a photovoltaic cell's simulation (drift-diffusion, with HSE06's gap and AMSET on r²SCAN's bands) run on monoclinic Cd3Te2Se (No. 9) finished: photovoltaic efficiency η under lamplight = 11.4 %, fill factor (FF) under the lamp = 66 %, short-circuit photocurrent normalised to incident optical power from the lamp = 430 mA/W, Voc (lamp illumination) = 0.40 V